Simulation summary

With r2SCAN with HSE06 band edges, we obtain for the Tb/InAlAs$_2$(001) contact (remark: this method failed a lab check: a barrier's change between two contacts on one III–V crystal; this method failed a lab check: a barrier's change between two nitrides or other such compounds on Si or Ge; 4f levels left out) a φ$_{Bn}$ of 0.05 eV and a φ$_{Bp}$ of 1.31 eV. Calculations on an Y$_5$Ge$_3$(10$\bar{1}$0) (P6$_3$/mcm)/LaAsTe(101) (Pnma) stack with r2SCAN+rVV10 with HSE06 band edges (remark: this method failed a lab check: a barrier's change between two metals on one substrate) yield a φ$_{Bn}$ of 0.108 eV and a φ$_{Bp}$ of 0.347 eV. Calculations on the Be/Ge(100) contact with r2SCAN with HSE06 band edges yield a φ$_{Bn}$ of 0.684 eV and a φ$_{Bp}$ of -0.0310 eV. With r2SCAN with HSE06 band edges, we obtain for the FeNi/α-Ga$_2$O$_3$(0001) contact (remark: this method failed its lab check) a φ$_{Bn}$ of 1.26 eV and a φ$_{Bp}$ of 3.37 eV. With r2SCAN with HSE06 band edges, we obtain for the NiSi/Si(100) contact, with Ca segregated at the interface (remark: this method failed its lab check) a φ$_{Bn}$ of 0.42 eV and a φ$_{Bp}$ of 0.70 eV. Calculations on ZrNi2Ga on 3C-SiC(110) with r2SCAN with HSE06 band edges (remark: this method failed its lab check) yield a φ$_{Bn}$ of 0.47 eV and a φ$_{Bp}$ of 1.75 eV. Calculations on a La(0001) (P6$_3$/mmc)/CaZnF$_4$(112) (I4$_1$/a) stack with r2SCAN+rVV10 with HSE06 band edges (remark: this method failed a lab check: a barrier's change between two metals on one substrate) yield a φ$_{Bn}$ of 0.498 eV and a φ$_{Bp}$ of 7.33 eV. Calculations on Pm-3m Ti3AlC(100) on F-43m AlSb(110) with r2SCAN+rVV10 with HSE06 band edges (remark: this method failed a lab check: a barrier's change between two metals on one substrate) yield a φ$_{Bn}$ of 0.60 eV and a φ$_{Bp}$ of 0.96 eV. With r2SCAN+rVV10 with HSE06 band edges, we obtain for the ML PtS$_2$/Ag(111) interface (remark: this method failed a lab check: a barrier's change between two contacts, against spectra) a φ$_{Bn}$ of 0.794 eV and a φ$_{Bp}$ of 1.86 eV. Calculations on a Sc$_2$C(0001) (P$\bar{3}$m1)/LiF(100) (Fm$\bar{3}$m) stack with r2SCAN+rVV10 with HSE06 band edges (remark: this method failed a lab check: a barrier's change between two metals on one substrate) yield a φ$_{Bn}$ of 3.67 eV and a φ$_{Bp}$ of 8.18 eV. Calculations on Fm-3m Cu(100) on P-4m2 HgCdTe2(001) [zincblende (100)] with r2SCAN+rVV10 with HSE06 band edges (remark: this method failed a lab check: a barrier's change between two metals on one substrate) yield a φ$_{Bn}$ of -0.258 eV and a φ$_{Bp}$ of 0.691 eV. Calculations on Co(0001) on LaAlO3(10−14) (rhombohedral perovskite structure) with r2SCAN+rVV10 with HSE06 band edges yield a φ$_{Bn}$ of 1.49 eV.